Simulation summary

r2SCAN+rVV10 gives hexagonal Re(10-10) grown on rhombohedral LaSb5O12(10-11) a shortest distance across the interface of 1.91 Å and an interfacial dipole shift of 0.242 eV.